{"formula": "La2Pt2InH5", "sg": "P4/mbm, No. 127", "xc": "r²SCAN", "magnetic moment [μB/formula unit]": 0.00}
{"formula": "GeAs4Te7", "sg": "P-3m1", "xc": "vdW-DF-cx", "magnetic moment [μB/formula unit]": 0.00}
{"formula": "NiHfO3", "sg": "R-3, No. 148", "xc": "PBEsol+U", "remark": "other calculations of this phase find no net moment", "magnetic moment [μB/formula unit]": 2.0}
{"formula": "FeRh2Zn", "sg": "Fm-3m, No. 225", "xc": "r²SCAN", "magnetic moment [μB/formula unit]": 4.41}
{"formula": "NaGa5Ge", "sg": "P4/nmm", "xc": "r2SCAN+rVV10", "magnetic moment [μB/formula unit]": 0.00}
{"formula": "cubic double perovskite Sr2CrMoO6", "xc": "r²SCAN", "magnetic moment [μB/formula unit]": 2.0}
{"formula": "Li2GaMoF8", "sg": "Cmmm, No. 65", "xc": "r2SCAN+U", "magnetic moment [μB/formula unit]": 3.0}
{"formula": "MnTe2 (manganese ditelluride)", "sg": "P-3m1, No. 164", "xc": "r2SCAN+rVV10", "magnetic moment [μB/formula unit]": 3.14}
{"formula": "YCo3Ga2", "sg": "Cmmm, No. 65", "xc": "r²SCAN", "magnetic moment [μB/formula unit]": 0.00}
{"formula": "CoGa2SSe3", "sg": "P1, No. 1", "xc": "PBE0", "remark": "not the ground state", "magnetic moment [μB/formula unit]": 3.00}
{"formula": "Ca3TeO6 (tricalcium tellurate)", "sg": "R-3, No. 148", "xc": "r²SCAN", "magnetic moment [μB/formula unit]": 0.00}
{"formula": "K3Ni2O4", "sg": "Cmcm", "xc": "r2SCAN+U+rVV10", "remark": "the magnetic order is undecided", "magnetic moment [μB/formula unit]": 1.00}
{"formula": "In3Zr6N4", "sg": "P-6m2, No. 187", "xc": "r²SCAN", "magnetic moment [μB/formula unit]": 0.00}
{"formula": "Sc3Au2Hg3", "sg": "P-62m", "xc": "r²SCAN", "magnetic moment [μB/formula unit]": 0.00}
{"formula": "Mn2Zr3S8", "sg": "C2/m, No. 12", "xc": "GAM", "remark": "other calculations of this phase find no net moment", "magnetic moment [μB/formula unit]": 10.00}
{"formula": "Sc2SbTe3", "sg": "P2_1/m, No. 11", "xc": "r2SCAN+rVV10", "magnetic moment [μB/formula unit]": 0.00}
{"formula": "Hg2AsP2Br", "sg": "C2/c, No. 15", "xc": "r2SCAN+rVV10", "magnetic moment [μB/formula unit]": 0.00}
{"formula": "LuB12 (lutetium dodecaboride)", "sg": "Fm-3m, No. 225", "xc": "r²SCAN", "magnetic moment [μB/formula unit]": 0.00}
{"formula": "YGaTeO6", "sg": "P312, No. 149", "xc": "HSE", "magnetic moment [μB/formula unit]": 0.00}
{"formula": "Rb5K4I9", "sg": "P4/m, No. 83", "xc": "r2SCAN+rVV10", "magnetic moment [μB/formula unit]": 0.00}
{"formula": "Ag3AuTe2", "sg": "I4_132, No. 214", "xc": "r2SCAN0", "magnetic moment [μB/formula unit]": 0.00}
{"formula": "EuSn2", "sg": "P-3m1", "xc": "HISS", "remark": "doubtful: it relaxed to a cell whose proportions differ from the given one's by over 8%; another spin order may be lower", "magnetic moment [μB/formula unit]": 7.01}
{"formula": "InAlV2O8", "sg": "P-3m1", "xc": "r²SCAN", "magnetic moment [μB/formula unit]": 0.00}
{"formula": "Sc2O2Se", "sg": "P-3m1", "xc": "r2SCAN+rVV10", "magnetic moment [μB/formula unit]": 0.00}